crystal; space group; functional; result
Ni3Ti4W; P4/mmm; vdW-DF3-opt2; "unit cell volume 111.4 Å³; number of formula units Z 1; volume per atom 13.92 Å³"
Sb2Se2Te; R-3m; r²SCAN+rVV10; "unit cell volume (hexagonal axes) 435.6 Å³; number of formula units Z 3"
Fe2O4Y; P21/m; r²SCAN+U; "unit cell volume 176.7 Å³; number of atoms in the cell 14"
Ba2Pd2Zn; Immm; r2SCAN; "unit cell volume 266.8 Å³; number of atoms in the cell 10; volume per atom 26.68 Å³"
Nb2P4WZr; Pmm2; HSE06; "cell volume (Z = 1) 127.0 Å³; volume per atom 15.88 Å³"
Pd2PtSe6; C2/m; rVV10; unit cell volume (18 atoms) 382.3 Å³
TiCu5; F-43m; r²SCAN+D3(BJ); "volume of the unit cell 293.1 Å³; number of atoms in the cell 24"
O3SrTe; R3m; r2SCAN; volume of the conventional unit cell (hexagonal axes, 15 atoms) 274.8 Å³
LiMgMn2Te4; I-4; PBE; "unit cell volume (Z = 2) 507.0 Å³; volume per atom 31.69 Å³"
CuHfSi; Pnma; r2SCAN; "unit cell volume 179.8 Å³; number of atoms in the cell 12"
La2N2OSr; Immm; HSE06; "unit cell volume 218.3 Å³; number of atoms in the cell 12; volume per atom 18.19 Å³"
BaCaKNbO5; P4/nmm; r2SCAN; "cell volume 282.8 Å³; number of formula units Z 2"